First-principles data

Crystal & Symmetry & Method & Result \\
\hline
tetragonal YScRhPt & P4mm, no. 99 & r2SCAN meta-GGA & nearest neighbours (Sc–Rh) 2.80 Å; nearest neighbours (Sc–Pt) 2.83 Å; nearest neighbours (Y–Rh) 2.98 Å \\
cubic Cs$_{4}$CaNp$_{3}$O$_{12}$ & Im$\bar{3}$m, no. 229 & r2SCAN meta-GGA & nearest neighbours (Np–O) 1.93 Å; nearest neighbours (Ca–O) 2.46 Å; nearest neighbours (Cs–O) 3.10 Å \\
monoclinic Sb(SeO$_{3}$)F & P2$_{1}$/m, no. 11 & r2SCAN+rVV10 & nearest neighbours (Se–O) 1.70 Å; nearest neighbours (Sb–F) 1.97 Å \\
AgMgF6 & P-1 & r2SCAN meta-GGA & nearest neighbours (Ag–F) 1.93 Å; nearest neighbours (Mg–F) 1.93 Å \\
orthorhombic Ba$_{2}$MgHfSe$_{5}$ & Cmc2$_{1}$, no. 36 & r2SCAN+rVV10 & nearest neighbours (Mg–Se) 2.48 Å; nearest neighbours (Hf–Se) 2.59 Å; nearest neighbours (Ba–Se) 3.16 Å \\
tetragonal PdAg$_{3}$ & I4/mmm, no. 139 & r2SCAN meta-GGA & nearest neighbours (Ag–Ag) 2.85 Å; nearest neighbours (Pd–Ag) 2.85 Å \\
tetragonal PdPtCu$_{2}$ & P4/mmm, no. 123 & r2SCAN meta-GGA & nearest neighbours (Pd–Cu) 2.62 Å; nearest neighbours (Pt–Cu) 2.62 Å \\
monoclinic FeCoB$_{2}$ & P2$_{1}$/m, no. 11 & r2SCAN meta-GGA & nearest neighbours (B–B) 1.78 Å; nearest neighbours (Co–B) 2.10 Å; nearest neighbours (Fe–B) 2.10 Å \\
orthorhombic LaCuSnTeSe$_{2}$ & Cmcm, no. 63 & r2SCAN+rVV10 & nearest neighbours (Cu–Se) 2.46 Å; nearest neighbours (Cu–Te) 2.67 Å; nearest neighbours (La–Se) 2.99 Å; nearest neighbours (Sn–Se) 3.04 Å \\
Pd4Cu3In & P4/mmm & r2SCAN meta-GGA & nearest neighbours (Pd–Cu) 2.60 Å; nearest neighbours (Pd–In) 2.70 Å \\
orthorhombic Ca$_{7}$In$_{3}$N$_{2}$ & Cmmm, no. 65 & r2SCAN meta-GGA & nearest neighbours (Ca–N) 2.32 Å; nearest neighbours (In–In) 3.13 Å; nearest neighbours (Ca–In) 3.35 Å \\
PdPt9Cu2 & P4/mmm & r2SCAN meta-GGA & nearest neighbours (Pt–Cu) 2.72 Å; nearest neighbours (Pt–Pt) 2.73 Å; nearest neighbours (Pd–Pt) 2.74 Å \\
Pd6AgSn & P4/mmm & r2SCAN meta-GGA & nearest neighbours (Pd–Pd) 2.77 Å; nearest neighbours (Pd–Sn) 2.77 Å; nearest neighbours (Pd–Ag) 2.80 Å \\
La3InCrS7 & P1 & r2SCAN meta-GGA & nearest neighbours (In–S) 2.40 Å; nearest neighbours (Cr–S) 2.46 Å; nearest neighbours (La–S) 2.88 Å \\
triclinic C$_{30}$H$_{30}$Dy$_{2}$N$_{2}$O$_{16}$ & P$\bar{1}$, no. 2 & r2SCAN+rVV10 & nearest neighbours (H–O) 0.98 Å; nearest neighbours (H–C) 1.08 Å; nearest neighbours (C–O) 1.25 Å; nearest neighbours (N–C) 1.32 Å; nearest neighbours (C–C) 1.38 Å; nearest neighbours (Dy–O) 2.32 Å \\
orthorhombic ScTa$_{2}$C$_{3}$ & Immm, no. 71 & r2SCAN meta-GGA & nearest neighbours (Ta–C) 2.23 Å; nearest neighbours (Sc–C) 2.24 Å \\
monoclinic Cs$_{2}$Pd(NO$_{3}$)$_{4}$ & P2$_{1}$/c, no. 14 & r2SCAN meta-GGA & nearest neighbours (N–O) 1.22 Å; nearest neighbours (Pd–O) 2.01 Å; nearest neighbours (Cs–O) 3.11 Å \\
monoclinic K$_{2}$MnIn$_{2}$O$_{6}$ & C2/m, no. 12 & r2SCAN+U & nearest neighbours (Mn–O) 1.94 Å; nearest neighbours (In–O) 2.18 Å; nearest neighbours (K–O) 2.68 Å \\
orthorhombic Sr$_{2}$Pd$_{2}$Ag & Immm, no. 71 & r2SCAN meta-GGA & nearest neighbours (Pd–Pd) 2.78 Å; nearest neighbours (Pd–Ag) 2.79 Å; nearest neighbours (Sr–Pd) 3.10 Å \\
monoclinic Na$_{2}$MnO$_{2}$ & C2/c, no. 15 & r2SCAN+U & nearest neighbours (Mn–O) 2.04 Å; nearest neighbours (Na–O) 2.21 Å \\
Na2PdF4 & P21/c & r2SCAN meta-GGA & nearest neighbours (Pd–F) 1.98 Å; nearest neighbours (Na–F) 2.24 Å \\
monoclinic K$_{2}$In$_{2}$RuO$_{6}$ & C2/m, no. 12 & r2SCAN meta-GGA & nearest neighbours (Ru–O) 2.02 Å; nearest neighbours (In–O) 2.18 Å; nearest neighbours (K–O) 2.70 Å \\
Ba2PdAuP2 & P-6m2 & r2SCAN+rVV10 & nearest neighbours (Au–P) 2.48 Å; nearest neighbours (Pd–P) 2.48 Å; nearest neighbours (Ba–Pd) 3.34 Å \\
rhombohedral ZnPtF$_{6}$ & R$\bar{3}$, no. 148 & r2SCAN meta-GGA & nearest neighbours (Pt–F) 1.95 Å; nearest neighbours (Zn–F) 2.02 Å \\